Calculations on monazite-type CaSeO4 [P2_1/c] with r2SCAN yield a single-crystal elastic constant C46 of -3.6 GPa. Calculations on As_Te in hexagonal GaTe with r²SCAN+rVV10 with HSE06 band edges yield a (0/-) defect level above the top of the valence band of 0.04 eV and a (0/-) defect level below the bottom of the conduction band of 0.86 eV. Calculations on MgHgSn2As2P2 [C2] with MACE-MPA-0 (machine-learned potential) yield a ΔEf of -0.14 eV per atom. Calculations on holes in cesium niobium nitride CsNbN2 [Fd-3m] with HSE06 + spin-orbit coupling yield a S (900 K, doping 1e+18 cm⁻³) of 735 μV K⁻¹, a S (900 K, doping 1e+19 cm⁻³) of 537 μV K⁻¹, a S (900 K, doping 1e+20 cm⁻³) of 338 μV K⁻¹ and a S (900 K, doping 1e+21 cm⁻³) of 142 μV K⁻¹.